Calculated properties

Q: What does PET-OMat-S (machine-learned potential) give for Te_{Sb} in GaSb-I (1 of 16 replaced)?
A: The substitution energy is -0.12 eV.

Q: What does r2SCAN meta-GGA give for Ga substituting for Sb in Hf2Ti2BiSb (I4mm) (1 in 5)?
A: The substitution energy is 0.10 eV.

Q: What does r2SCAN+D3(BJ) give for Mg_{As} (next to 3 Pd and 6 Y) in YPdAs (P31m, #157) (1 of 9 replaced)?
A: The substitution energy is 4.24 eV.

Q: What does HSE06 hybrid DFT give for Ru substituting for Ti in TiRh3 (Pm-3m) (1 in 8) (remark: doubtful: it includes the strain energy of another functional's geometry)?
A: The substitution energy is 3.05 eV.

Task: estimate the r2SCAN+rVV10 result for Ag substituting for Sc in Sc4C3 (I-43d) (1 in 16) (remark: doubtful: it includes the strain energy of another functional's geometry).
Answer: substitution energy 4.19 eV

Q: What does SevenNet-l3i5 (machine-learned potential) give for Cl_{O} in BaZnOS (P3m1, #156) (1 of 9 replaced)?
A: The substitution energy is 1.33 eV.

Q: What does DFT (PBEsol) give for Li_{Zn} (8-fold site) in Pd4Zn2SnGe (P4/mmm, #123) (1 of 8 replaced)?
A: The substitution energy is -0.63 eV.

Q: What does HSE06 hybrid DFT give for Nb substituting for Co in B20 CoSi (P213) (1 in 16) (remark: doubtful: it includes the strain energy of another functional's geometry)?
A: The substitution energy is 2.38 eV.

Q: What does DFT (PBEsol) give for Ag_{Au} in Li2AuSn2 (Fddd, #70) (1 of 6 replaced)?
A: The substitution energy is 0.66 eV.

Q: What does r2SCAN+rVV10 give for Fe_{Si} (site 1 of 3) in orthorhombic BaSi2 (1 of 32 replaced)?
A: The substitution energy is 2.75 eV.

Task: estimate the HSE06 hybrid DFT result for Sn_{Ga} in HfFeCoGa (F-43m, #216) (1 of 8 replaced).
Answer: substitution energy 1.35 eV

Q: What does MACE-MPA-0 (machine-learned potential) give for Si_{Ge} in Ti5GeSb2 (C2/c, #15) (1 of 4 replaced)?
A: The substitution energy is -0.42 eV.